{"compound": "MgS2O7", "space_group": "P-1", "method": "r²SCAN", "axial thermal expansivity (1/a)(da/dT) at 300 K [ppm/°C]": 8.6, "α_b (300 K) [ppm/°C]": -1.0, "α_c(300 K) [ppm/°C]": 16.8}